{"compound": "monoclinic InNaAs", "space_group": "C2/m", "system": "ε_biax = +1% in the (001) plane", "method": "TM", "DOS within ~0.2 eV of EF [states/eV per atom]": 0.082}
{"compound": "A15 SnMo₃", "space_group": "Pm3̄n", "method": "DFT-r2SCAN", "DOS within ~0.2 eV of EF [states/eV per atom]": 0.556, "arithmetic mean of the Voigt and Reuss shear moduli [GPa]": 111.9, "aggregate Young's modulus Y (VRH) [GPa]": 289.0, "elastic stiffness c11 [GPa]": 423.2, "elastic stiffness c12 [GPa]": 135.1, "elastic stiffness c44 [GPa]": 94.42}
{"compound": "V2ZrTiN4", "space_group": "Cmmm", "method": "vdW-DF-C09", "remark": "not the ground state; doubtful", "DOS within ~0.2 eV of EF [states/eV per atom]": 0.682}
{"compound": "monoclinic Al₃Ga₄Ag", "space_group": "C2/m", "method": "mBEEF", "DOS within ~0.2 eV of EF [states/eV per atom]": 0.382}